DFT results

Within LDA, rhombohedral GeSn2S3Se3 [No. 146] (remark: doubtful: it includes the strain energy of another functional's geometry) is found to have a formation energy per atom of -0.3 eV/atom.
tetragonal YNi2As2 [No. 139] was studied in r2SCAN, where its 450 nm reflectance equals 42 %, its 550 nm reflectance equals 50 %, its 633 nm reflectance equals 52 % and its 650 nm reflectance equals 52 %.
Within r²SCAN+DMFT at 600 K with a fixed double counting, tetragonal LiFeAs [No. 129] (double counting: fixed, bands: r2scan, kelvin: 600) is found to have a magnetic-ion character at the poorer band edge in DMFT, set to 0 if gapless or if a wide band determines the gap of 0.00 %.
Within r2SCAN, orthorhombic Ba10Ru2O13 [No. 65] is found to have a magnetic moment of 0.0 μB/atom.
Within r2SCAN, orthorhombic La4AlSn3 [No. 25] is found to have a resistivity × MFP, worst axis of 237 ×10⁻¹⁶ Ω m².
orthorhombic Zr2Fe8Si3Ge [No. 38] was studied in PBEsol, where its bulk elastic modulus equals 213 GPa.
Within HSE06, monoclinic KPb2UBr8 [No. 10] is found to have a largest unsigned sphere-projected magnetic moment among uranium sites of 2.78 μ_B.
rhombohedral KLi6PtO6 [No. 166] was studied in r2SCAN, where its theoretical band gap equals 0.0 eV.
triclinic GaMoSbSe5 [No. 1] was studied in r²SCAN+rVV10, where its atomic volume equals 25 Å3/atom.
Within HSE06, tetragonal Ba2WMoO8 [No. 82] is found to have an ε∞ of 3.22, a refractive index of 1.79, an optical anisotropy Δn of 0.004, a below-bandgap Fresnel reflectance of 0.081 and an electronic polarizability of 20.5 Å³ per formula unit.
tetragonal Zr2AgAs4 [No. 115] was studied in PBEsol, where its lowest q = 0 optical phonon frequency ν_opt (minus sign if imaginary) equals 64.59 cm^-1.
A Ge vacancy in triclinic SrGeO3 [No. 2] (site 2i at 0.25 0.79 0.71) was studied in r²SCAN with HSE06 band edges, where its double donor level (+/2+) above Ev equals 1.09 eV, its double donor level (+/2+) below Ec equals 4.16 eV, its donor level (0/+) above Ev equals 1.60 eV, its donor level (0/+) below Ec equals 3.64 eV, its acceptor level (−/0) above Ev equals 2.25 eV and its acceptor level (−/0) below Ec equals 3.00 eV.
La3InTe6 [Cmc21] was studied in r²SCAN+rVV10, where its mh* (∥ a) equals 0.23 m_e, its hole effective mass along the c axis equals 1.1 m_e and its hole effective mass along [010] equals 7.6 m_e.
Within r²SCAN+rVV10, NaTlBr3 [C2/c] is found to have a formation energy relative to the convex hull of 53 meV/atom, a cohesive energy (E_coh) of 2.68 eV/atom, a calculated density of 4.92 g/cm³ and a formation energy per atom including spin-orbit coupling of -1.071 eV/atom.
rhombohedral Cr3GaHfSe8 [No. 160] (spins parallel) was studied in MGGAC, where its maximum atom-resolved spin moment equals 3.057 μ_B.
V3Sn [Cmcm] was studied in r2SCAN, where its magnetic moment equals 0.0 μB/atom.